DFT results

[DFT (r2SCAN)] CaSi2O5 (space group P-1): elastic constant C24 = 8.2 GPa, elastic constant C25 = -35.3 GPa, elastic constant C26 = -6.2 GPa, elastic constant C34 = -20.2 GPa, elastic constant C35 = -22.7 GPa, elastic constant C36 = -9.2 GPa